compound & space group & method & density [g/cm³] & energy above competing phases [meV/atom] & cohesive energy [eV/atom] & states at Fermi level [per eV per atom] \\
\hline
InNbS2 & P-6m2, hexagonal & r2SCAN & 5.41 & -25 & 4.73 & 0.38 \\